When NiHg (Pm-3m) is calculated with r2SCAN, the unscreened plasma energy of free electrons is 6.09 eV, the lowest plasmon is 10.13 eV, the plasmonic quality −ε1/ε2 at 633 nm is 0.18, the sunlight absorbed by an opaque piece is 41 %, the daylight through a 10 nm film is 44 % and the mean interband ε2 from 800 to 2500 nm is 18.
When Ca7Ni4Sn13 (#83) is calculated with r2SCAN, the unscreened plasma energy of free electrons is 2.65 eV, the least unscreened plasma energy over polarisations is 2.00 eV, the lowest plasmon is 13.52 eV, the plasmonic quality −ε1/ε2 at 633 nm is 0.01, the sunlight absorbed by an opaque piece is 43 % and the daylight through a 10 nm film is 22 %.
We ran r2SCAN on Nb2Cr3Mn (R-3m) and found that its unscreened plasma energy of free electrons is 3.59 eV, its lowest plasmon is 10.21 eV, its sunlight absorbed by an opaque piece is 39 %, its daylight through a 10 nm film is 12 % and its mean interband ε2 from 800 to 2500 nm is 44.
We ran r2SCAN on TiFe2Ir (#123) and found that its unscreened plasma energy of free electrons is 3.86 eV, its least unscreened plasma energy over polarisations is 3.70 eV, its lowest plasmon is 13.50 eV, its sunlight absorbed by an opaque piece is 39 %, its daylight through a 10 nm film is 12 % and its width of hyperbolic range is 0.00 eV.
We ran r2SCAN on HfTa4Nb2 (Ama2) and found that its unscreened plasma energy of free electrons is 2.42 eV, its least unscreened plasma energy over polarisations is 2.15 eV, its lowest plasmon is 20.93 eV, its plasmonic quality −ε1/ε2 at 633 nm is 0.33, its sunlight absorbed by an opaque piece is 33 % and its daylight through a 10 nm film is 17 %.
We ran r2SCAN on plutonium disulfide (#129) and found that its unscreened plasma energy of free electrons is 3.80 eV, its least unscreened plasma energy over polarisations is 0.11 eV, its lowest plasmon is 18.09 eV, its plasmonic quality −ε1/ε2 at 633 nm is 0.25 and its sunlight absorbed by an opaque piece is 56 %.
When YNiSiC (#129) is calculated with r2SCAN, the unscreened plasma energy of free electrons is 3.54 eV, the least unscreened plasma energy over polarisations is 3.47 eV, the lowest plasmon is 17.64 eV, the sunlight absorbed by an opaque piece is 53 %, the daylight through a 10 nm film is 37 % and the width of hyperbolic range is 0.00 eV.
When Ni8Sn (I4/mmm) is calculated with r2SCAN, the unscreened plasma energy of free electrons is 5.24 eV, the lowest plasmon is 12.21 eV, the plasmonic quality −ε1/ε2 at 633 nm is 0.62, the sunlight absorbed by an opaque piece is 31 %, the daylight through a 10 nm film is 24 % and the width of hyperbolic range is 0.00 eV.
We ran r2SCAN on Ti3Co2In (#123) and found that its unscreened plasma energy of free electrons is 2.42 eV, its least unscreened plasma energy over polarisations is 1.27 eV, its lowest plasmon is 14.52 eV, its sunlight absorbed by an opaque piece is 46 %, its daylight through a 10 nm film is 21 % and its width of hyperbolic range is 0.00 eV.
When La2Pt4ZnAs3 (P-4m2) is calculated with r2SCAN, the unscreened plasma energy of free electrons is 3.75 eV, the least unscreened plasma energy over polarisations is 3.16 eV, the lowest plasmon is 13.37 eV, the sunlight absorbed by an opaque piece is 49 %, the daylight through a 10 nm film is 30 % and the width of hyperbolic range is 0.00 eV.
When La2AuAl (#123) is calculated with r2SCAN, the unscreened plasma energy of free electrons is 4.12 eV, the lowest plasmon is 11.66 eV, the plasmonic quality −ε1/ε2 at 633 nm is 0.29, the sunlight absorbed by an opaque piece is 38 %, the daylight through a 10 nm film is 24 % and the width of hyperbolic range is 0.00 eV.
When Sc2CuAl (#225) is calculated with r2SCAN, the unscreened plasma energy of free electrons is 3.67 eV, the lowest plasmon is 13.76 eV, the sunlight absorbed by an opaque piece is 49 %, the daylight through a 10 nm film is 31 % and the mean interband ε2 from 800 to 2500 nm is 16.
When titanium diantimonide (#140) is calculated with r2SCAN, the unscreened plasma energy of free electrons is 1.63 eV, the lowest plasmon is 17.48 eV, the sunlight absorbed by an opaque piece is 45 %, the daylight through a 10 nm film is 16 %, the width of hyperbolic range is 0.00 eV and the mean interband ε2 from 800 to 2500 nm is 28.
When dicobalt arsenide (#225) is calculated with r2SCAN, the unscreened plasma energy of free electrons is 5.38 eV, the lowest plasmon is 4.88 eV, the width of clear window above plasmon is 0.00 eV, the plasmonic quality −ε1/ε2 at 633 nm is 0.20, the sunlight absorbed by an opaque piece is 43 % and the daylight through a 10 nm film is 29 %.
We ran r2SCAN on La2CuAu3Ga4 (P-4m2) and found that its unscreened plasma energy of free electrons is 4.84 eV, its least unscreened plasma energy over polarisations is 3.86 eV, its lowest plasmon is 13.04 eV, its plasmonic quality −ε1/ε2 at 633 nm is 0.29, its sunlight absorbed by an opaque piece is 38 % and its daylight through a 10 nm film is 30 %.
When Sr4AuN2 (Cmcm) is calculated with r2SCAN+rVV10, the unscreened plasma energy of free electrons is 2.39 eV, the least unscreened plasma energy over polarisations is 1.16 eV, the lowest plasmon is 1.09 eV, the width of clear window above plasmon is 0.00 eV, the sunlight absorbed by an opaque piece is 66 % and the daylight through a 10 nm film is 47 %.
When SrNiPdP2 (#119) is calculated with r2SCAN, the unscreened plasma energy of free electrons is 4.58 eV, the least unscreened plasma energy over polarisations is 4.20 eV, the lowest plasmon is 14.73 eV, the sunlight absorbed by an opaque piece is 51 %, the daylight through a 10 nm film is 42 % and the width of hyperbolic range is 0.00 eV.
When Eu2CdZn (#123) is calculated with r2SCAN, the unscreened plasma energy of free electrons is 3.33 eV, the lowest plasmon is 8.86 eV, the plasmonic quality −ε1/ε2 at 633 nm is 0.30, the sunlight absorbed by an opaque piece is 41 %, the daylight through a 10 nm film is 39 % and the width of hyperbolic range is 0.00 eV.
We ran r2SCAN on HoPtGa (Pnma) and found that its unscreened plasma energy of free electrons is 4.27 eV, its least unscreened plasma energy over polarisations is 3.47 eV, its lowest plasmon is 14.62 eV, its plasmonic quality −ε1/ε2 at 633 nm is 0.16, its sunlight absorbed by an opaque piece is 41 % and its daylight through a 10 nm film is 36 %.
We ran r2SCAN+rVV10 on La2AuTe (Cmcm) and found that its unscreened plasma energy of free electrons is 2.73 eV, its least unscreened plasma energy over polarisations is 2.04 eV, its lowest plasmon is 12.15 eV, its plasmonic quality −ε1/ε2 at 633 nm is 0.08, its sunlight absorbed by an opaque piece is 52 % and its daylight through a 10 nm film is 57 %.
We ran r2SCAN on TaVW2 (F-43m) and found that its unscreened plasma energy of free electrons is 7.42 eV, its lowest plasmon is 15.51 eV, its sunlight absorbed by an opaque piece is 37 %, its daylight through a 10 nm film is 19 % and its mean interband ε2 from 800 to 2500 nm is 23.
When RhSn2 (I4/mcm) is calculated with r2SCAN, the unscreened plasma energy of free electrons is 5.10 eV, the least unscreened plasma energy over polarisations is 4.30 eV, the lowest plasmon is 15.47 eV, the plasmonic quality −ε1/ε2 at 633 nm is 0.05, the sunlight absorbed by an opaque piece is 41 % and the daylight through a 10 nm film is 23 %.
We ran r2SCAN on Sr3Ir2As4 (C2/m) and found that its unscreened plasma energy of free electrons is 2.72 eV, its least unscreened plasma energy over polarisations is 1.46 eV, its lowest plasmon is 14.94 eV, its plasmonic quality −ε1/ε2 at 633 nm is 0.03, its sunlight absorbed by an opaque piece is 55 % and its daylight through a 10 nm film is 44 %.
When Y2Ir3ZnGe4 (#115) is calculated with r2SCAN, the unscreened plasma energy of free electrons is 4.27 eV, the least unscreened plasma energy over polarisations is 2.55 eV, the lowest plasmon is 17.68 eV, the plasmonic quality −ε1/ε2 at 633 nm is 0.41, the sunlight absorbed by an opaque piece is 42 % and the daylight through a 10 nm film is 39 %.
We ran r2SCAN on D022 titanium trialuminide and found that its unscreened plasma energy of free electrons is 4.41 eV, its least unscreened plasma energy over polarisations is 4.14 eV, its lowest plasmon is 16.69 eV, its sunlight absorbed by an opaque piece is 47 %, its daylight through a 10 nm film is 15 % and its width of hyperbolic range is 0.00 eV.
We ran r2SCAN on WNi9Sn2 (#123) and found that its unscreened plasma energy of free electrons is 2.53 eV, its least unscreened plasma energy over polarisations is 2.03 eV, its lowest plasmon is 16.34 eV, its plasmonic quality −ε1/ε2 at 633 nm is 0.30, its sunlight absorbed by an opaque piece is 37 % and its daylight through a 10 nm film is 19 %.
We ran r2SCAN+rVV10 on AuSnBi2 (#129) and found that its unscreened plasma energy of free electrons is 6.11 eV, its least unscreened plasma energy over polarisations is 3.15 eV, its lowest plasmon is 10.89 eV, its plasmonic quality −ε1/ε2 at 633 nm is 0.63, its sunlight absorbed by an opaque piece is 28 % and its daylight through a 10 nm film is 17 %.
We ran r2SCAN on LaMg3Ni2 (#12) and found that its unscreened plasma energy of free electrons is 3.54 eV, its least unscreened plasma energy over polarisations is 3.15 eV, its lowest plasmon is 11.76 eV, its plasmonic quality −ε1/ε2 at 633 nm is 0.34, its sunlight absorbed by an opaque piece is 33 % and its daylight through a 10 nm film is 24 %.
When HfNiPtIn (#216) is calculated with r2SCAN, the unscreened plasma energy of free electrons is 4.78 eV, the lowest plasmon is 13.96 eV, the sunlight absorbed by an opaque piece is 45 %, the daylight through a 10 nm film is 37 % and the mean interband ε2 from 800 to 2500 nm is 31.
When PdAs (Pnma) is calculated with r2SCAN, the unscreened plasma energy of free electrons is 5.72 eV, the least unscreened plasma energy over polarisations is 5.45 eV, the lowest plasmon is 17.99 eV, the plasmonic quality −ε1/ε2 at 633 nm is 0.69, the sunlight absorbed by an opaque piece is 31 % and the daylight through a 10 nm film is 27 %.
When Sc3Ag4Al2 (C2/m) is calculated with r2SCAN, the unscreened plasma energy of free electrons is 3.98 eV, the least unscreened plasma energy over polarisations is 3.26 eV, the lowest plasmon is 11.94 eV, the plasmonic quality −ε1/ε2 at 633 nm is 0.49, the sunlight absorbed by an opaque piece is 39 % and the daylight through a 10 nm film is 37 %.
We ran r2SCAN on HfTa3Mn4 (#123) and found that its unscreened plasma energy of free electrons is 4.61 eV, its least unscreened plasma energy over polarisations is 4.22 eV, its lowest plasmon is 21.73 eV, its sunlight absorbed by an opaque piece is 45 %, its daylight through a 10 nm film is 12 % and its width of hyperbolic range is 0.00 eV.